Calculated properties

r²SCAN predicts that AgBS2 [I-42d] has a unit cell volume (Z = 4) of 257.7 Å³ and a volume per atom of 16.11 Å³.

r²SCAN gives orthorhombic ordered BaSe0.25Te0.75 [Cmmm, #65] a unit cell volume (16 atoms) of 674.6 Å³ and a volume per atom of 42.16 Å³.

HSE predicts that trigonal CaZn2N2 [P-3m1, #164] has a unit cell volume of 61.65 Å³ and a number of atoms in the cell of 5.

PBE+D3(BJ) predicts that monoclinic WMo2S2Se4 [Cm, #8] has a unit cell volume (Z = 2) of 341.1 Å³.

r²SCAN predicts that tetragonal Mn3Fe [P4/mmm, #123] has a unit cell volume (4 atoms) of 52.32 Å³.

PET-OMAD-S (machine-learned potential) predicts that WRu [Pmma] has a unit cell volume of 58.02 Å³, a number of atoms in the cell of 4 and a volume per atom of 14.50 Å³.

GGA-PBEsol predicts that monoclinic ordered Cu2ZnSi0.5Ge0.5S4 [C2, #5] has a unit cell volume of 572.6 Å³ and a number of atoms in the cell of 32.

GGA-PBE predicts that 4H-copper has a unit cell volume (4 atoms) of 47.44 Å³.

BLYP gives WCuAl [Fmmm] a unit cell volume of 364.4 Å³, a number of formula units Z of 8 and a volume per atom of 15.18 Å³.

PET-OMat-S (machine-learned potential) gives rhombohedral NiAl6 [R-3m, #166] a unit cell volume (hexagonal axes) of 320.4 Å³, a number of atoms in the cell of 21 and a volume per atom of 15.26 Å³.

r2SCAN+rVV10 gives monoclinic Bi5Pd2Ge3Sb5O30 [C2, #5] a unit cell volume (Z = 2) of 1152 Å³ and a volume per atom of 12.80 Å³.

r²SCAN predicts that cubic NaAu3VTe4 [P-43m, #215] has a unit cell volume (Z = 1) of 272.8 Å³.